Computed values

## TbErNCl3 (space group C2/m, No. 12)
r²SCAN+rVV10 results
energy offset between the first and second valence bands: 0.54 eV

## MgCuAl3 (space group P2_1/m, No. 11)
r²SCAN results
bare plasma frequency ωpl: 6.48 eV
rms electron group velocity at EF: 9.36 ×10⁵ m/s
figure of merit ρ0λ: 11.9 ×10⁻¹⁶ Ω m²
smallest principal plasma frequency: 5.50 eV
maximum plasma energy ħω_p: 7.09 eV
resistivity–mean free path product along the best axis: 10.0 ×10⁻¹⁶ Ω m²

## LaYZr2 (space group P4mm, No. 99)
r²SCAN results
C11: 75.9 GPa
C12: 50.8 GPa
C13: 25.5 GPa
C33: 40.3 GPa
C44: 19.9 GPa
C66: 24.6 GPa

## UScTc2 (space group P4/mmm, No. 123)
r²SCAN results
uranium site moment: 0.33 μ_B
technetium site moment: -0.08 μ_B

## Bi3AlO6 (space group Cmc2_1, No. 36), positive charge carriers (holes)
HSE06 + spin-orbit coupling results
S (300 K, doping 1e+18 cm⁻³): 667 μV/K
S (300 K, doping 1e+19 cm⁻³): 470 μV/K
S (300 K, doping 1e+20 cm⁻³): 282 μV/K
S (300 K, doping 1e+21 cm⁻³): 133 μV/K

## NiGa2 (space group I4/mmm)
r²SCAN results
ρ (I ∥ a) at 300 K: 8.7 micro-ohm cm
ρ (I ∥ c) at 300 K: 12 micro-ohm cm

## VPd6Sn (space group P4/mmm, No. 123), 119Sn Mössbauer effect
r²SCAN results
Sn Mössbauer shift δ (w.r.t. CaSnO3 or SnO2): 1.71 mm/s
ΔEQ(Sn): -0.09 mm/s
electric field gradient Vzz at Sn: 1.04 ×10²¹ V/m²
Sn-site field-gradient asymmetry parameter: 0.00

## CuIn2GeO6 (space group Ibca, No. 73)
r²SCAN results
highest magnetic moment on any atom: 0.67 μ_B
magnetization: 0.00 T
FM stabilisation energy against the most favourable competing order: -4 meV per magnetic atom